DFT results

According to PBEsol, quasi-harmonic to first order, at constant pressure, with the electrons' part, if any, RuZr2Si2 (C2/m) has a heat capacity at constant pressure at 300 K by PBEsol of 113.5 J/(mol K). At the PBEsol level, Ag3Rh (Pm-3m) shows a mean linear thermal expansion coefficient at 300 K of 13.39 10⁻⁶/K, a mean Grüneisen parameter at 300 K of 2.316, a heat capacity at constant pressure at 300 K of 101.04 J/(mol K) and an entropy at 298.15 K of 154.16 J/(mol K). At the PBEsol, harmonic level, AcYS2 (R-3m) shows a ratio of the lowest phonon gap's upper edge to its lower (1 if there is no gap) by PBEsol of 1.9, a zero-point energy by PBEsol of 33.3 meV per atom, a vibrational entropy at 298 K by PBEsol of 132.8 J/(mol K) and a harmonic heat capacity at 298 K by PBEsol of 92.8 J/(mol K). At the PET-OMAD, quasi-harmonic to first order, at constant pressure (on a structure that the potential relaxed and DFT didn't) level, L10 InMg shows a heat capacity at constant pressure at 300 K by a learned potential of 51.2 J/(mol K). According to PBEsol+DMFT at 600 K with a fixed double counting, Fe2Ti3H2 (I4/mmm) (double counting: fixed, kelvin: 600) has a magnetic ions' share of the states at the poorer edge of the gap by DMFT, taken as 0 if there is no gap or a wide band sets it of 0.0 % and an electronic heat capacity coefficient by DMFT of 3.50 mJ/(mol K²). At the PBEsol level, D022 Ni3Nb shows a lowest optical phonon at the zone centre (negative if imaginary) of 181.1 cm⁻¹, a mean linear thermal expansion coefficient at 300 K of 9.006 10⁻⁶/K, a thermal expansion coefficient across the c axis at 300 K of 7.841 10⁻⁶/K, a thermal expansion coefficient along the c axis at 300 K of 11.34 10⁻⁶/K, a mean Grüneisen parameter at 300 K of 1.925 and a heat capacity at constant pressure at 300 K of 95.28 J/(mol K). According to PBEsol, AlPt3 (I4/mcm) has a mean linear thermal expansion coefficient at 300 K of 8.826 10⁻⁶/K, a mean Grüneisen parameter at 300 K of 2.425, a heat capacity at constant pressure at 300 K of 97.64 J/(mol K) and an entropy at 298.15 K of 145.24 J/(mol K). According to PBEsol, harmonic, AuPrSb2 (P4/nmm) has a vibrational entropy at 298 K by PBEsol of 186.4 J/(mol K), a lowest phonon among the waves that double the cell (negative if imaginary) by PBEsol of 26 cm⁻¹, a highest phonon at Γ without the LO shift by PBEsol of 158 cm⁻¹, a mean phonon frequency by PBEsol of 96 cm⁻¹, a zero-point energy by PBEsol of 17.9 meV per atom and a ratio of the lowest phonon gap's upper edge to its lower (1 if there is no gap) by PBEsol of 1. According to PBEsol, quasi-harmonic to first order, at constant pressure, with the electrons' part, if any, PrPd2Hg4Tl3 (I-4m2) has a heat capacity at constant pressure at 300 K by PBEsol of 258 J/(mol K). According to PBEsol, quasi-harmonic to first order, at constant pressure, TaB (Pnma) has a heat capacity at constant pressure at 300 K by PBEsol of 37.8 J/(mol K). Experiment gives TaB (CrB type, Cmcm) a heat capacity of 47.34 J/(mol K). According to PET-OMAD-S (machine-learned potential), L12 Pd3Ti has a lowest optical phonon at the zone centre (negative if imaginary) of 139.4 cm⁻¹, a mean linear thermal expansion coefficient at 300 K of 12.44 10⁻⁶/K, a mean Grüneisen parameter at 300 K of 2.585, a heat capacity at constant pressure at 300 K of 97.60 J/(mol K) and an entropy at 298.15 K of 134.40 J/(mol K). According to PBEsol, hcp Sc (P63/mmc) has a lowest optical phonon at the zone centre (negative if imaginary) of 134.8 cm⁻¹, a mean linear thermal expansion coefficient at 300 K of 8.859 10⁻⁶/K, a mean Grüneisen parameter at 300 K of 0.874, a heat capacity at constant pressure at 300 K of 25.10 J/(mol K) and an entropy at 298.15 K of 34.01 J/(mol K). Experimentally, Sc (P63/mmc) has a linear thermal expansion coefficient of 10.2 10⁻⁶/K (hexagonal), a Grüneisen parameter of 1.16 (hcp (α), 298 K), a heat capacity of 25.52 J/(mol K) (298.15 K) and a standard entropy of 34.64 J/(mol K) (hexagonal, 298.15 K).